{"formula": "Ce2SiO4Se", "sg": "No. 57", "xc": "r²SCAN+U shifted to the HSE06 gap", "n∞": 2.08, "high-frequency dielectric constant": 4.33, "real refractive index (589 nm)": 2.13, "long-wavelength birefringence": 0.050, "refractive-index anisotropy at 589 nm": 0.048, "Abbe number": 28}